Calculated properties

Formula & Space group & System & Functional & Result \\
\hline
orthorhombic CsUZrTe$_5$ & No. 51 & - & r²SCAN+rVV10 & energy above hull 0.0 meV/atom; cohesive energy 4.25 eV/atom; states at Fermi level 0.32 per eV per atom; unenhanced Sommerfeld coefficient 6.08 mJ/(mol K²); density 6.53 g/cm³; formation energy with spin-orbit coupling -1.087 eV/atom \\
cubic HfZrRuCo (110) surface & No. 216 & 4.5 Å thick & PBEsol+DMFT & electronic heat capacity coefficient γ 10.268 mJ/(mol K²) \\
ZnH2C4O4 & C2/c & - & DFT (r2SCAN) & vibrational entropy (50 K) 18 J/(mol K); vibrational entropy (100 K) 53 J/(mol K); vibrational entropy (200 K) 113 J/(mol K); vibrational entropy (298 K) 162 J/(mol K); vibrational entropy (600 K) 279 J/(mol K); vibrational entropy (1000 K) 390 J/(mol K) \\
Cu2CoAl3 & P4/mmm & - & PBEsol+DMFT & electronic heat capacity coefficient γ 10.350 mJ/(mol K²) \\